BaCu2BSe4 in I-42m was studied in r2SCAN meta-GGA, where its electric field gradient V_zz at Se equals -26.1 ×10²¹ V/m² and its selenium electric field gradient (EFG) asymmetry parameter equals 0.27. As4B3Sb in P-4m2, No. 115 was studied in HSE06 hybrid DFT, where its min. optical phonon freq. at Γ (imag. as negative) equals -61.78 cm⁻¹. Within r2SCAN meta-GGA, CrHf2Li2S6 in C2/m, No. 12 is found to have a mean atomic volume of 19.2 A^3/atom. Hf(0001) on BeO(11−20) (wurtzite structure) was studied in r2SCAN+rVV10 (remark: this method failed a lab check: a work of adhesion's change between two substrates), where its ideal work of separation (W_sep) equals 1.22 J/m², its metal–substrate work of adhesion W_a (not exceeding 2σ_metal) equals 1.22 J/m² and its contact angle θ equals 116 deg. The neutral V_Cu defect in Ca2CuFeO3S in P4/nmm, No. 129 (Cu-rich limit) was studied in r2SCAN meta-GGA, where its defect formation energy equals 0.15 eV. Within r2SCAN meta-GGA, C2SbSiZr4 in P-6m2, No. 187 is found to have an average net Bader charge per Zr atom of 1.66 e, an average net Bader charge per Si atom of -1.25 e, an average net Bader charge per C atom of -2.17 e and an average net Bader charge per Sb atom of -1.06 e. The Ge_Si-P_Si complex in Si was studied in HSE06 hybrid DFT, where its pair binding energy (energy released on pairing) for p-type limit, E_F = E_v equals 0.00 eV, its pair binding energy (energy released on pairing) for E_F = E_v + E_g/2 equals 0.00 eV, its pair binding energy (energy released on pairing) for n-type limit, E_F = E_c equals 0.00 eV and its pair binding energy (energy released on pairing) for neutral pair from neutral constituents equals 0.00 eV. Cl6Cs2PbZn in Fm-3m, No. 225 was studied in r2SCAN+rVV10, where its occupation n_5p per Cs atom equals 6.0, its mean energy of the filled cesium 5p states measured from the valence band edge equals -6.87 eV, its occupation n_6s per Pb atom equals 1.9, its mean energy of the filled lead 6s states measured from the valence band edge equals -6.15 eV, its occupation n_6p per Pb atom equals 1.3 and its occupation n_3d per Zn atom equals 10.